First-principles data

HSE12s gives Nb7TaN8 [P-6m2, No. 187] a cell volume V of 166.1 Å³, a number of formula units Z of 1 and a volume per atom of 10.38 Å³. DFT (r2SCAN) predicts that Sr7P2N8 [Cmce, No. 64] has a cell volume V of 1178 Å³, a number of atoms in the cell of 68 and a volume per atom of 17.33 Å³. B1WC gives MgCs2Si [Cmcm, No. 63] a cell volume V (16 atoms) of 645.6 Å³. HISS+SOC predicts that Sr2RhAuC [P4/mmm] has a cell volume V (Z = 1) of 115.4 Å³. DFT (r2SCAN) gives SnIrTa [P4_2/mmc, No. 131] a cell volume V of 358.4 Å³ and a number of formula units Z of 6. r2SCAN+rVV10 gives Bi3Ag4Ba2Sb [P-4m2, No. 115] a cell volume V (Z = 1) of 283.2 Å³ and a volume per atom of 28.32 Å³. DFT-PBEsol gives Cu6GeGa [Pmm2, No. 25] a cell volume V (Z = 1) of 97.11 Å³. DFT (r2SCAN) gives Mg2Ge2As3P [C2, No. 5] a cell volume V of 383.2 Å³ and a number of formula units Z of 2. DFT (r2SCAN) predicts that zinc oxide (ZnO) [I4/mcm, No. 140] has a cell volume V (Z = 8) of 202.9 Å³. PBE+D3(BJ) gives hafnium tetrachloride (HfCl4) [P2/c, No. 13] a cell volume V of 272.8 Å³ and a number of atoms in the cell of 10. OFR2 gives Nb2Ga3Pd3 [C222] a cell volume V (16 atoms) of 245.2 Å³. DFT-PBEsol predicts that HgZn3Cd2Mg2Te8 [Cm, No. 8] has a cell volume V of 1028 Å³ and a number of formula units Z of 2. DFT-PBE predicts that Mn2NaO4 [C2/m, No. 12] has a cell volume V of 160.0 Å³ and a number of formula units Z of 2. DFT (r2SCAN) predicts that WLaSr3N5 [P1, No. 1] has a cell volume V of 168.2 Å³ and a number of formula units Z of 1. DFT-PBEsol gives Co2SiGe2 [P-3m1, No. 164] a cell volume V of 64.14 Å³, a number of formula units Z of 1 and a volume per atom of 12.83 Å³. r2SCAN+rVV10 predicts that TeO3 [Cmcm] has a cell volume V of 635.0 Å³ and a number of atoms in the cell of 48. PET-OMat-S (machine-learned potential) gives Al2Au6PdNi7 [C2, No. 5] a cell volume V of 448.8 Å³ and a number of atoms in the cell of 32. DFT (r2SCAN) gives Cu2Pd6Hf [C2/m, No. 12] a cell volume V of 265.1 Å³, a number of formula units Z of 2 and a volume per atom of 14.73 Å³. DFT (LDA) predicts that VWN [Cm] has a cell volume V of 198.8 Å³ and a number of atoms in the cell of 18. r2SCAN+rVV10 gives NH4Rb4Mn2Cl9 [I-4m2, No. 119] a cell volume V of 948.8 Å³, a number of atoms in the cell of 40 and a volume per atom of 23.72 Å³. DFT (r2SCAN) gives Au2GeMoO6 [C222_1, No. 20] a cell volume V of 1078 Å³, a number of atoms in the cell of 80 and a volume per atom of 13.47 Å³. DFT-PBE gives ZrHfScLiO6 [I-4, No. 82] a cell volume V (Z = 2) of 251.1 Å³ and a volume per atom of 12.55 Å³. DFT-PBEsol gives PbMg5 [P-62m, No. 189] a cell volume V of 140.4 Å³, a number of formula units Z of 1 and a volume per atom of 23.41 Å³. r2SCAN+U+rVV10 gives Mn3GeI8 [R-3m] a cell volume V (hexagonal axes, 36 atoms) of 1240 Å³. SevenNet-0 (machine-learned potential) gives Cu3PbO4 [Pc, No. 7] (remark: doubtful: it relaxed to a cell whose proportions differ from the given one's by over 8%) a cell volume V (16 atoms) of 214.9 Å³ and a volume per atom of 13.43 Å³. DFT-PBEsol gives GaHo4S3 [Pm-3m, No. 221] a cell volume V (Z = 1) of 167.2 Å³. DFT (r2SCAN) gives ScY2Rb3Se3S3 [C2/m, No. 12] a cell volume V of 1343 Å³ and a number of formula units Z of 4. DFT (r2SCAN) predicts that Ni3LiO4 [P-1, No. 2] has a cell volume V of 138.9 Å³ and a number of atoms in the cell of 16. PET-MAD-S 1.6 (machine-learned potential) gives Al4RuOs [C2/m, No. 12] a cell volume V of 165.9 Å³ and a number of atoms in the cell of 12. r2SCAN+D3(BJ) gives ZrHf2S2Se4 [C2/m, No. 12] a cell volume V of 440.1 Å³ and a number of formula units Z of 2. hybrid DFT (HSE06) predicts that ZnSr2Ba [P4/mmm, No. 123] has a cell volume V (4 atoms) of 182.1 Å³. DFT-PBEsol predicts that BaInAlO4 [R3m] has a cell volume V (hexagonal axes, Z = 3) of 296.7 Å³.